Computed values

moganite (SiO₂), lithium in an interstitial position; r²SCAN, against HSE06's band edges; defect's donor level, below the conduction-band bottom: 1.46 eV; defect's deepest level, from the nearer band edge: 1.46 eV
ZnHfN2 in P3m1, interstitial F; r²SCAN, against HSE06's band edges; defect's donor level, below the conduction-band bottom: 2.49 eV; defect's acceptor level, above the valence-band top: 0.86 eV; defect's deepest level, from the nearer band edge: 0.86 eV
Ca₃AlP₃ in P6₃/m, no. 176, vanadium substitutional on aluminum; r²SCAN, against HSE06's band edges; defect's donor level, below the conduction-band bottom: 0.92 eV; defect's acceptor level, above the valence-band top: 1.63 eV; defect's deepest level, from the nearer band edge: 0.92 eV
MgZn₃Se₄ in P-43m, no. 215, copper substitutional on magnesium; r²SCAN, against HSE06's band edges; defect's donor level, below the conduction-band bottom: 2.27 eV; defect's acceptor level, above the valence-band top: 0.99 eV; defect's deepest level, from the nearer band edge: 0.99 eV
HoOF in Pnma, no. 62, sodium in an interstitial position; r²SCAN, against HSE06's band edges (remark: 4f levels left out); defect's donor level, below the conduction-band bottom: 1.20 eV; defect's deepest level, from the nearer band edge: 1.20 eV
InGa₂AlO₆ in C2/c, no. 15, beryllium in an interstitial position; a hydrogen-like model (on r²SCAN's band mass) (remark: a hydrogen-like estimate); defect's donor level, below the conduction-band bottom: 0.04 eV; defect's deepest level, from the nearer band edge: 0.15 eV
In₂Se₅ in C2/m, no. 12, vanadium substitutional on selenium; r²SCAN+rVV10, against HSE06's band edges; defect's donor level, below the conduction-band bottom: 0.63 eV; defect's acceptor level, above the valence-band top: 1.49 eV; defect's deepest level, from the nearer band edge: 0.63 eV
MgHgZn₂S₄ in I-42m, no. 121, nitrogen in an interstitial position; r²SCAN, against HSE06's band edges; defect's donor level, below the conduction-band bottom: 1.57 eV; defect's acceptor level, above the valence-band top: 2.33 eV; defect's deepest level, from the nearer band edge: 1.11 eV